[PBE+D3] rhombohedral ZnGeN₂ (space group R3m, No. 160): volume of the unit cell (hexagonal axes) = 143.3 Å³, number of atoms in the cell = 12
[r²SCAN] trigonal Pt₃AgO (platinum silver oxide) (space group P-3, No. 147): volume of the unit cell = 901.2 Å³, number of formula units Z = 12, volume per atom = 15.02 Å³
[r²SCAN] TmPtGe2 (space group Immm): volume of the unit cell (32 atoms) = 604.8 Å³
[HSE] cubic Al₃InN₄ (aluminum indium nitride) (space group Pm-3m, No. 221): volume of the unit cell = 76.18 Å³, number of formula units Z = 1